Al₁₉Ga₅Fe₇ [R3̄] by r2SCAN => lattice thermal conductivity in its best direction at 300 K by the Boltzmann equation in r2SCAN 1.08 W/(m K)
YGe₂Si₆O [R3̄m] by r2SCAN => lattice thermal conductivity in its best direction at 300 K by the Boltzmann equation in r2SCAN 32.28 W/(m K)
InCrS3 [R-3], temperature: 300 by r2SCAN (remark: without scattering by spins) => lattice thermal conductivity in its best direction at 300 K by the Boltzmann equation in r2SCAN 5.29 W/(m K), mean lattice thermal conductivity with one isotope of each element at 300 K by the Boltzmann equation in r2SCAN 4.97 W/(m K), lattice thermal conductivity along a at 300 K by the Boltzmann equation in r2SCAN 4.78 W/(m K), lattice thermal conductivity along b at 300 K by the Boltzmann equation in r2SCAN 4.78 W/(m K), lattice thermal conductivity along c at 300 K by the Boltzmann equation in r2SCAN 5.29 W/(m K)
Zn2Pt2SnO8 [Pnnm], temperature: 300 by r2SCAN => lattice thermal conductivity in its best direction at 300 K by the Boltzmann equation in r2SCAN 39.08 W/(m K), mean lattice thermal conductivity with one isotope of each element at 300 K by the Boltzmann equation in r2SCAN 19.51 W/(m K), share of the heat-carrying phonons' scattering that is by four-phonon collisions at 300 K by the Boltzmann equation in r2SCAN 8.2 %, free path beyond which half of the heat is carried at 300 K by the Boltzmann equation in r2SCAN 106.0 nm, lattice thermal conductivity along a at 300 K by the Boltzmann equation in r2SCAN 11.76 W/(m K), lattice thermal conductivity along b at 300 K by the Boltzmann equation in r2SCAN 6.14 W/(m K)
ZrSiO4 [I41/amd], temperature: 300 by r2SCAN => lattice thermal conductivity in its best direction at 300 K by the Boltzmann equation in r2SCAN 24.15 W/(m K), mean lattice thermal conductivity with one isotope of each element at 300 K by the Boltzmann equation in r2SCAN 21.94 W/(m K), share of the heat-carrying phonons' scattering that is by four-phonon collisions at 300 K by the Boltzmann equation in r2SCAN 3.6 %, free path beyond which half of the heat is carried at 300 K by the Boltzmann equation in r2SCAN 55.0 nm, lattice thermal conductivity along a at 300 K by the Boltzmann equation in r2SCAN 20.20 W/(m K), lattice thermal conductivity along b at 300 K by the Boltzmann equation in r2SCAN 20.20 W/(m K) [expt.: thermal conductivity = 0.0401 W/(cm K) (zircon, single crystal, in the basal plane, 318.7 K, natural crystal with some impurity)]
Ba₂OTe [P4/nmm] by r2SCAN => lattice thermal conductivity in its best direction at 300 K by the Boltzmann equation in r2SCAN 3.14 W/(m K)
TiCu₄TeSe₃ [R3m], temperature: 300 by r2SCAN => lattice thermal conductivity in its best direction at 300 K by the Boltzmann equation in r2SCAN 3.36 W/(m K), mean lattice thermal conductivity with one isotope of each element at 300 K by the Boltzmann equation in r2SCAN 3.32 W/(m K), share of the heat-carrying phonons' scattering that is by four-phonon collisions at 300 K by the Boltzmann equation in r2SCAN 11.5 %, free path beyond which half of the heat is carried at 300 K by the Boltzmann equation in r2SCAN 117.8 nm, lattice thermal conductivity along a at 300 K by the Boltzmann equation in r2SCAN 3.36 W/(m K), lattice thermal conductivity along b at 300 K by the Boltzmann equation in r2SCAN 3.36 W/(m K)
ZnK₄As₂ [R3̄m] by r²SCAN+rVV10 => lattice thermal conductivity in its best direction at 300 K by the Boltzmann equation in r2SCAN 1.43 W/(m K)
HgS [Pnma], temperature: 300 by r²SCAN+rVV10 => lattice thermal conductivity in its best direction at 300 K by the Boltzmann equation in r2SCAN 2.52 W/(m K), mean lattice thermal conductivity with one isotope of each element at 300 K by the Boltzmann equation in r2SCAN 1.40 W/(m K), share of the heat-carrying phonons' scattering that is by four-phonon collisions at 300 K by the Boltzmann equation in r2SCAN 30.8 %, free path beyond which half of the heat is carried at 300 K by the Boltzmann equation in r2SCAN 5.4 nm, lattice thermal conductivity along a at 300 K by the Boltzmann equation in r2SCAN 2.52 W/(m K), lattice thermal conductivity along b at 300 K by the Boltzmann equation in r2SCAN 0.73 W/(m K)
InAsSe [Pnma] by r²SCAN+rVV10 => lattice thermal conductivity in its best direction at 300 K by the Boltzmann equation in r2SCAN 10.78 W/(m K)
Al₄SiC₄ [Pnma], temperature: 300 by r2SCAN => lattice thermal conductivity in its best direction at 300 K by the Boltzmann equation in r2SCAN 20.39 W/(m K), mean lattice thermal conductivity with one isotope of each element at 300 K by the Boltzmann equation in r2SCAN 18.69 W/(m K), share of the heat-carrying phonons' scattering that is by four-phonon collisions at 300 K by the Boltzmann equation in r2SCAN 5.5 %, free path beyond which half of the heat is carried at 300 K by the Boltzmann equation in r2SCAN 62.5 nm, lattice thermal conductivity along a at 300 K by the Boltzmann equation in r2SCAN 18.77 W/(m K), lattice thermal conductivity along b at 300 K by the Boltzmann equation in r2SCAN 20.39 W/(m K)
VBaCsO₄ [P2₁2₁2₁], temperature: 300 by r2SCAN => lattice thermal conductivity in its best direction at 300 K by the Boltzmann equation in r2SCAN 1.00 W/(m K), mean lattice thermal conductivity with one isotope of each element at 300 K by the Boltzmann equation in r2SCAN 0.86 W/(m K), share of the heat-carrying phonons' scattering that is by four-phonon collisions at 300 K by the Boltzmann equation in r2SCAN 15.7 %, free path beyond which half of the heat is carried at 300 K by the Boltzmann equation in r2SCAN 8.3 nm, lattice thermal conductivity along a at 300 K by the Boltzmann equation in r2SCAN 0.74 W/(m K), lattice thermal conductivity along b at 300 K by the Boltzmann equation in r2SCAN 1.00 W/(m K)
BeZnTe₂ [I4̄2d], temperature: 300 by r²SCAN+rVV10 => lattice thermal conductivity in its best direction at 300 K by the Boltzmann equation in r2SCAN 17.23 W/(m K), mean lattice thermal conductivity with one isotope of each element at 300 K by the Boltzmann equation in r2SCAN 17.80 W/(m K), share of the heat-carrying phonons' scattering that is by four-phonon collisions at 300 K by the Boltzmann equation in r2SCAN 9.4 %, free path beyond which half of the heat is carried at 300 K by the Boltzmann equation in r2SCAN 204.5 nm, lattice thermal conductivity along a at 300 K by the Boltzmann equation in r2SCAN 17.23 W/(m K), lattice thermal conductivity along b at 300 K by the Boltzmann equation in r2SCAN 17.23 W/(m K)
Ga₄Ge₃O₁₂ [C2/m], temperature: 300 by r2SCAN => lattice thermal conductivity in its best direction at 300 K by the Boltzmann equation in r2SCAN 25.68 W/(m K), mean lattice thermal conductivity with one isotope of each element at 300 K by the Boltzmann equation in r2SCAN 16.37 W/(m K), share of the heat-carrying phonons' scattering that is by four-phonon collisions at 300 K by the Boltzmann equation in r2SCAN 3.6 %, free path beyond which half of the heat is carried at 300 K by the Boltzmann equation in r2SCAN 62.7 nm, lattice thermal conductivity along a at 300 K by the Boltzmann equation in r2SCAN 12.20 W/(m K), lattice thermal conductivity along b at 300 K by the Boltzmann equation in r2SCAN 25.68 W/(m K)
LuScH2O2 [P-4m2], temperature: 300, grain: 20 by r2SCAN => lattice thermal conductivity in its best direction at 300 K by the Boltzmann equation in r2SCAN 14.45 W/(m K), mean lattice thermal conductivity with one isotope of each element at 300 K by the Boltzmann equation in r2SCAN 13.36 W/(m K), share of the heat-carrying phonons' scattering that is by four-phonon collisions at 300 K by the Boltzmann equation in r2SCAN 4.0 %, free path beyond which half of the heat is carried at 300 K by the Boltzmann equation in r2SCAN 70.8 nm, lattice thermal conductivity along a at 300 K by the Boltzmann equation in r2SCAN 14.45 W/(m K), lattice thermal conductivity along b at 300 K by the Boltzmann equation in r2SCAN 14.45 W/(m K)
monazite-type BiPO₄ by r2SCAN => lattice thermal conductivity in its best direction at 300 K by the Boltzmann equation in r2SCAN 1.75 W/(m K)
SrGa4O7 [C2/c] by r2SCAN => lattice thermal conductivity in its best direction at 300 K by the Boltzmann equation in r2SCAN 6.41 W/(m K)
defect chalcopyrite Al₂CdTe₄ [I4̄] by r²SCAN+rVV10 => lattice thermal conductivity in its best direction at 300 K by the Boltzmann equation in r2SCAN 3.79 W/(m K)
SrTa4O11 [P6322] by r2SCAN => lattice thermal conductivity in its best direction at 300 K by the Boltzmann equation in r2SCAN 3.43 W/(m K)
NbTa₃Li₄O₁₂ [R3] by r2SCAN => lattice thermal conductivity in its best direction at 300 K by the Boltzmann equation in r2SCAN 5.19 W/(m K)
MgSi₁₀C₁₀ [R3m] by r2SCAN => lattice thermal conductivity in its best direction at 300 K by the Boltzmann equation in r2SCAN 138.60 W/(m K)
Er2SeS2 [Immm] by r²SCAN+rVV10 => lattice thermal conductivity in its best direction at 300 K by the Boltzmann equation in r2SCAN 8.36 W/(m K)
In₂CaF₈ [C2/m] by r2SCAN => lattice thermal conductivity in its best direction at 300 K by the Boltzmann equation in r2SCAN 2.76 W/(m K)
SnPd₃O₈ [Pm] by r2SCAN => lattice thermal conductivity in its best direction at 300 K by the Boltzmann equation in r2SCAN 67.94 W/(m K)
alpha-GaAgO₂ [R3̄m] by r2SCAN => lattice thermal conductivity in its best direction at 300 K by the Boltzmann equation in r2SCAN 28.86 W/(m K)
Al₃Ga₂YLa₂O₁₂ [I4₁/acd], temperature: 300 by r2SCAN => lattice thermal conductivity in its best direction at 300 K by the Boltzmann equation in r2SCAN 7.51 W/(m K), mean lattice thermal conductivity with one isotope of each element at 300 K by the Boltzmann equation in r2SCAN 6.91 W/(m K), share of the heat-carrying phonons' scattering that is by four-phonon collisions at 300 K by the Boltzmann equation in r2SCAN 3.6 %, free path beyond which half of the heat is carried at 300 K by the Boltzmann equation in r2SCAN 164.7 nm, lattice thermal conductivity along a at 300 K by the Boltzmann equation in r2SCAN 6.61 W/(m K), lattice thermal conductivity along b at 300 K by the Boltzmann equation in r2SCAN 6.61 W/(m K)
Cu4ZrTe4 [I-42m] by r2SCAN => lattice thermal conductivity in its best direction at 300 K by the Boltzmann equation in r2SCAN 3.16 W/(m K)
Zn₃Hg₃Cs₄Si₂Se₁₂ [C2/c], temperature: 300 by r2SCAN => lattice thermal conductivity in its best direction at 300 K by the Boltzmann equation in r2SCAN 0.37 W/(m K), mean lattice thermal conductivity with one isotope of each element at 300 K by the Boltzmann equation in r2SCAN 0.33 W/(m K), share of the heat-carrying phonons' scattering that is by four-phonon collisions at 300 K by the Boltzmann equation in r2SCAN 19.7 %, free path beyond which half of the heat is carried at 300 K by the Boltzmann equation in r2SCAN 29.4 nm, lattice thermal conductivity along a at 300 K by the Boltzmann equation in r2SCAN 0.37 W/(m K), lattice thermal conductivity along b at 300 K by the Boltzmann equation in r2SCAN 0.36 W/(m K)
CaGeO₃ perovskite [Pnma], temperature: 300, grain: 20 by r2SCAN => lattice thermal conductivity in its best direction at 300 K by the Boltzmann equation in r2SCAN 9.56 W/(m K), mean lattice thermal conductivity with one isotope of each element at 300 K by the Boltzmann equation in r2SCAN 9.16 W/(m K), share of the heat-carrying phonons' scattering that is by four-phonon collisions at 300 K by the Boltzmann equation in r2SCAN 6.3 %, free path beyond which half of the heat is carried at 300 K by the Boltzmann equation in r2SCAN 34.3 nm, lattice thermal conductivity along a at 300 K by the Boltzmann equation in r2SCAN 8.57 W/(m K), lattice thermal conductivity along b at 300 K by the Boltzmann equation in r2SCAN 9.01 W/(m K)
V₂Zn₃O₈ [R3̄m], temperature: 300 by r2SCAN => lattice thermal conductivity in its best direction at 300 K by the Boltzmann equation in r2SCAN 4.22 W/(m K), mean lattice thermal conductivity with one isotope of each element at 300 K by the Boltzmann equation in r2SCAN 3.35 W/(m K), share of the heat-carrying phonons' scattering that is by four-phonon collisions at 300 K by the Boltzmann equation in r2SCAN 11.8 %, free path beyond which half of the heat is carried at 300 K by the Boltzmann equation in r2SCAN 21.0 nm, lattice thermal conductivity along a at 300 K by the Boltzmann equation in r2SCAN 2.89 W/(m K), lattice thermal conductivity along b at 300 K by the Boltzmann equation in r2SCAN 2.89 W/(m K)
Sn₂ZnBeAs₄ [I4̄2m] by r²SCAN+rVV10 => lattice thermal conductivity in its best direction at 300 K by the Boltzmann equation in r2SCAN 21.88 W/(m K)
ZnMg₃O₄ [Pm3̄m] by r2SCAN => lattice thermal conductivity in its best direction at 300 K by the Boltzmann equation in r2SCAN 23.15 W/(m K)